| compound | symmetry | functional | unit cell volume (hexagonal axes) [Å³] | number of formula units Z |
|---|---|---|---|---|
| Na<sub>3</sub>Ti<sub>4</sub>F<sub>18</sub> | R-3, rhombohedral | DFT (r2SCAN) | 1310 | 3 |